Simulation summary

| Crystal | Symmetry | System | Method | Result |
|---|---|---|---|---|
| NaAl(CN2)2 | C2/m | - | r2SCAN+rVV10 | volume 11.0 A^3/atom |
| Ba2 Mn1 O6 Tc1 | P-3m1 | double counting: following, kelvin: 600 | PBEsol+DMFT at 600 K, paramagnetic | energy gap from paramagnetic DMFT 0.9 eV; max. long-lived local moment m_z (DMFT, PM phase) 2.9 Bohr magnetons; maximum instantaneous local moment along a single axis (DMFT) 3.14 Bohr magnetons |